LaCo2Cu in R3m was studied in DFT-r2SCAN, where its total magnetic moment per atom equals 0.0 μB per atom.
Within DFT-r2SCAN, YTh3C2As2 in R-3m is found to have a total magnetic moment per atom of 0.0 μB per atom.